Calculated properties

Calculations on MgCd2SSe2 (space group Imm2) with HSE06 yield a cell volume V of 321.8 Å³ and a number of atoms in the cell of 12.